Compound & Space group & System & Functional & Result \\
\hline
CoAsS & Pmn2_1 & at 600 K & r²SCAN & lattice component of thermal conductivity (κl) 18 W m⁻¹ K⁻¹; lattice thermal conductivity κ_pure of isotopically pure material 18 W m⁻¹ K⁻¹; lattice contribution to the thermal conductivity with 100 nm grains 12 W m⁻¹ K⁻¹; phonon thermal diffusivity Dph 6.6 mm²/s; CV 2.72 MJ/(m³ K); heat-capacity-weighted anharmonic phonon linewidth as a percentage of frequency 0.55 \\
K2HgSnSe4 & I-42m & at 300 K & r2SCAN+rVV10 & lattice component of thermal conductivity (κl) 0.79 W m⁻¹ K⁻¹; lattice thermal conductivity κ_pure of isotopically pure material 0.80 W m⁻¹ K⁻¹; lattice contribution to the thermal conductivity with 100 nm grains 0.64 W m⁻¹ K⁻¹; phonon thermal diffusivity Dph 0.56 mm²/s; CV 1.43 MJ/(m³ K); heat-capacity-weighted anharmonic phonon linewidth as a percentage of frequency 5.4 \\
MgZnPdO4 & Imma & at 300 K & r²SCAN & lattice component of thermal conductivity (κl) 27 W m⁻¹ K⁻¹; lattice thermal conductivity κ_pure of isotopically pure material 27 W m⁻¹ K⁻¹; lattice contribution to the thermal conductivity with 100 nm grains 11 W m⁻¹ K⁻¹; phonon thermal diffusivity Dph 9.4 mm²/s; CV 2.83 MJ/(m³ K); heat-capacity-weighted anharmonic phonon linewidth as a percentage of frequency 0.82 \\
corundum-type Mg4Ta2O9 & - & at 600 K & r²SCAN & κL,a 3.8 W m⁻¹ K⁻¹; lattice thermal conductivity along the b axis 3.8 W m⁻¹ K⁻¹; lattice thermal conductivity along [001] 4.0 W m⁻¹ K⁻¹ \\
Zn3(AsO4)2 & P2_1/c & at 300 K & r²SCAN & κL,a 1.6 W m⁻¹ K⁻¹; lattice thermal conductivity along the b axis 0.92 W m⁻¹ K⁻¹; lattice thermal conductivity along [001] 1.2 W m⁻¹ K⁻¹ \\
SnO2 & Pbcn & at 600 K & r²SCAN & κL,a 8.8 W m⁻¹ K⁻¹; lattice thermal conductivity along the b axis 10 W m⁻¹ K⁻¹; lattice thermal conductivity along [001] 8.1 W m⁻¹ K⁻¹ \\
BaCaMgSbP & Cmc21 & at 300 K & r2SCAN+rVV10 & κL,a 3.8 W m⁻¹ K⁻¹; lattice thermal conductivity along the b axis 2.0 W m⁻¹ K⁻¹; lattice thermal conductivity along [001] 2.2 W m⁻¹ K⁻¹ \\
BiGa2Al(BO3)4 & C2 & at 300 K & r²SCAN & κL,a 6.2 W m⁻¹ K⁻¹; lattice thermal conductivity along the b axis 6.5 W m⁻¹ K⁻¹; lattice thermal conductivity along [001] 6.4 W m⁻¹ K⁻¹ \\